GGA-PBEsol run on Pt4AuCu (P4/mmm) finished: resistivity times mean free path, ρλ (in the basal plane) = 5.406 10⁻¹⁶ Ω m², resistivity times mean free path, ρλ (along c) = 7.915 10⁻¹⁶ Ω m², Poisson's ratio (Hill average) = 0.386, longitudinal speed of sound in a polycrystal = 4.081 km/s, transverse speed of sound in a polycrystal = 1.757 km/s, elastic Debye temperature = 241.1 K
GGA-PBEsol run on fluorite-type cobalt disilicide, ε_biax = +2% in the (111) plane finished: resistivity times mean free path, ρλ (in the basal plane) = 9.550 10⁻¹⁶ Ω m², resistivity times mean free path, ρλ (along c) = 9.180 10⁻¹⁶ Ω m², energy relative to the unstrained cell = 11.30 meV/atom, mean in-plane stress, positive in tension = 6.848 GPa
r²SCAN run on LaTi2Ni (P4/mmm), lattice fixed to that of LaSc2Ni finished: resistivity times mean free path, ρλ (in the basal plane) = 9.235 10⁻¹⁶ Ω m², resistivity times mean free path, ρλ (along c) = 13.25 10⁻¹⁶ Ω m²
r²SCAN run on CdAg (I4_1/amd), lattice fixed to that of AuAg finished: resistivity times mean free path, ρλ (in the basal plane) = 8.576 10⁻¹⁶ Ω m², resistivity times mean free path, ρλ (along c) = 8.194 10⁻¹⁶ Ω m²
r²SCAN run on B2 ruthenium aluminide (Pm-3m), -3.6% uniaxial strain parallel to [001] finished: resistivity times mean free path, ρλ (in the basal plane) = 5.903 10⁻¹⁶ Ω m², resistivity times mean free path, ρλ (along c) = 5.015 10⁻¹⁶ Ω m², energy relative to the unstrained cell = 14.69 meV/atom, uniaxial stress, positive in tension = -10.11 GPa
r²SCAN run on Pt3Cu (P4/mmm) finished: resistivity times mean free path, ρλ (in the basal plane) = 4.762 10⁻¹⁶ Ω m², resistivity times mean free path, ρλ (along c) = 6.375 10⁻¹⁶ Ω m²
r²SCAN run on PdRh3 (P4/mmm) finished: resistivity times mean free path, ρλ (in the basal plane) = 4.120 10⁻¹⁶ Ω m², resistivity times mean free path, ρλ (along c) = 5.517 10⁻¹⁶ Ω m²
GGA-PBEsol run on VNbC2 (P-6m2), on the lattice of TaNbC2 finished: resistivity times mean free path, ρλ (in the basal plane) = 11.44 10⁻¹⁶ Ω m², resistivity times mean free path, ρλ (along c) = 6.098 10⁻¹⁶ Ω m²
GGA-PBEsol run on YSc2Ni3 (P4/mmm) finished: resistivity times mean free path, ρλ (in the basal plane) = 7.887 10⁻¹⁶ Ω m², resistivity times mean free path, ρλ (along c) = 8.548 10⁻¹⁶ Ω m², Poisson's ratio (Hill average) = 0.324, longitudinal speed of sound in a polycrystal = 5.264 km/s, transverse speed of sound in a polycrystal = 2.684 km/s, elastic Debye temperature = 353.3 K
GGA-PBEsol run on RhCu (R-3m), lattice fixed to that of PtCu finished: resistivity times mean free path, ρλ (in the basal plane) = 4.930 10⁻¹⁶ Ω m², resistivity times mean free path, ρλ (along c) = 5.480 10⁻¹⁶ Ω m²
GGA-PBEsol run on TiPdIrAu (I-4m2), lattice fixed to that of TiPdNiAu finished: resistivity times mean free path, ρλ (in the basal plane) = 15.18 10⁻¹⁶ Ω m², resistivity times mean free path, ρλ (along c) = 8.999 10⁻¹⁶ Ω m²
GGA-PBEsol run on MgTiZn (P4/nmm) finished: resistivity times mean free path, ρλ (in the basal plane) = 11.72 10⁻¹⁶ Ω m², resistivity times mean free path, ρλ (along c) = 27.41 10⁻¹⁶ Ω m², Poisson's ratio (Hill average) = 0.237, longitudinal speed of sound in a polycrystal = 5.395 km/s, transverse speed of sound in a polycrystal = 3.166 km/s, elastic Debye temperature = 404.5 K
GGA-PBEsol run on cubic titanium carbide, [001] axis strained by +1.5%, remaining dimensions unchanged finished: resistivity times mean free path, ρλ (in the basal plane) = 23.56 10⁻¹⁶ Ω m², resistivity times mean free path, ρλ (along c) = 23.15 10⁻¹⁶ Ω m², energy relative to the unstrained cell = 3.549 meV/atom, uniaxial stress, positive in tension = 7.546 GPa
r2SCAN+SOC run on Pt (Fm-3m), +1.5% biaxial strain in the (111) plane finished: resistivity times mean free path, ρλ (in the basal plane) = 4.735 10⁻¹⁶ Ω m², resistivity times mean free path, ρλ (along c) = 3.917 10⁻¹⁶ Ω m², energy relative to the unstrained cell = 5.914 meV/atom, mean in-plane stress, positive in tension = 4.137 GPa
GGA-PBEsol run on AgIn (I4_1/amd) finished: resistivity times mean free path, ρλ (in the basal plane) = 8.710 10⁻¹⁶ Ω m², resistivity times mean free path, ρλ (along c) = 8.750 10⁻¹⁶ Ω m²